Computed values

MACE-MPA-0 (machine-learned potential) gives WMoO6 [P21/m] a cell volume V (16 atoms) of 233.1 Å³.
r2SCAN+D3(BJ) gives CdHg3O4 [Pm] a cell volume V (8 atoms) of 122.5 Å³.
DFT-PBEsol gives Mn1 Mo1 Nb4 [P2/m] a cell volume V (6 atoms) of 95.56 Å³.
r2SCAN+rVV10 gives carbon diselenide [P42/mnm] a cell volume V (Z = 2) of 179.6 Å³.
r2SCAN+rVV10 predicts that Ag1 Ca1 K1 O4 Sn1 [P21/c] has a cell volume V of 473.0 Å³ and a number of atoms in the cell of 32.
DFT-r2SCAN gives Co2 Mn1 Ru1 [P4/mmm] a cell volume V of 49.28 Å³ and a number of formula units Z of 1.
DFT-PBEsol predicts that Ag3 Ba2 Ge1 In3 Li1 [P-4m2] has a cell volume V of 252.4 Å³ and a number of atoms in the cell of 10.
DFT-PBE gives δ-tungsten mononitride a cell volume V of 20.70 Å³ and a number of formula units Z of 1.
r2SCAN+rVV10 gives Cs1 F2 O5 Ta1 W1 [Cm] a cell volume V of 942.6 Å³ and a number of formula units Z of 6.
DFT-PBEsol predicts that Ge4 Ni3 [C2/m] has a cell volume V of 194.3 Å³ and a number of atoms in the cell of 14.
r2SCAN+rVV10 predicts that Ag2HgSnTe4 [P-42m] has a cell volume V of 800.2 Å³, a number of atoms in the cell of 24 and a volume per atom of 33.34 Å³.
DFT-r2SCAN predicts that Al1 Cu1 Ga1 Nb1 [Pmmm] has a cell volume V (4 atoms) of 58.68 Å³.